Simulation summary

* monoclinic C₃₀H₁₈F₁₂N₆P₂RhS₆ (space group C2/m): r²SCAN+rVV10 N 2p PDOS per atom integrated over occupied states 3.0, normalized first moment of the occupied N 2p projected density of states about the VBM -6.21 eV, H 1s PDOS per atom integrated over occupied states 0.6, normalized first moment of the occupied H 1s projected density of states about the VBM -7.41 eV, S 3p PDOS per atom integrated over occupied states 3.7, normalized first moment of the occupied S 3p projected density of states about the VBM -4.70 eV
* Ca3Rh9Sn3Si2 (space group P-62m): r2SCAN meta-GGA Rh 4d PDOS per atom integrated over occupied states 8.6, rhodium 4d band centre (filled states only, Fermi level at zero) -2.37 eV, Sn 5s PDOS per atom integrated over occupied states 1.3, tin 5s band centre (filled states only, Fermi level at zero) -8.24 eV, Sn 5p PDOS per atom integrated over occupied states 2.7, tin 5p band centre (filled states only, Fermi level at zero) -3.55 eV